{"formula": "Sc5In", "sg": "P-62m", "xc": "PET-OMat-S (machine-learned potential)", "ΔHf [eV per atom]": -0.1}
{"formula": "Cr6Co3NiSi2C2", "sg": "Ima2", "xc": "r2SCAN meta-GGA", "ΔHf [eV per atom]": -0.2}
{"formula": "Cs2TeOF4", "sg": "Cmcm", "xc": "r2SCAN meta-GGA", "ΔHf [eV per atom]": -2.5}
{"formula": "La4AsTe7", "sg": "P-4m2", "xc": "SevenNet-0 (machine-learned potential)", "ΔHf [eV per atom]": -1.4}
{"formula": "Li4SrBr6", "sg": "Cmcm", "xc": "r2SCAN meta-GGA", "ΔHf [eV per atom]": -1.9}
{"formula": "LaAgAs2", "sg": "Fmm2", "xc": "r2SCAN meta-GGA", "ΔHf [eV per atom]": -0.9}
{"formula": "ZnO0.978Te0.022", "sg": "F-43m", "case": "disordered solid solution", "xc": "r2SCAN meta-GGA", "ΔHf [eV per atom]": -1.6}
{"formula": "CaMgSnAs2", "sg": "Cmc21", "xc": "r²SCAN+rVV10", "ΔHf [eV per atom]": -0.8}
{"formula": "BaMgZnGa2", "sg": "F222", "xc": "vdW-DF2", "remark": "doubtful: it includes the strain energy of another functional's geometry", "ΔHf [eV per atom]": -0.3}
{"formula": "Ba(BrO3)2·H2O", "sg": "C2/c", "xc": "r2SCAN meta-GGA", "ΔHf [eV per atom]": -0.8, "lab value": "formation enthalpy = -252.1 kcal/mol for Ba(BrO3)2(H2O) (298 K)"}
{"formula": "Mg2ZnAl", "sg": "P63/mmc", "xc": "DFT-LDA", "remark": "doubtful: it includes the strain energy of another functional's geometry", "ΔHf [eV per atom]": 0.0}
{"formula": "Ca3Sn2PbS6", "sg": "C2/m", "xc": "HSE06 hybrid DFT", "ΔHf [eV per atom]": -1.4}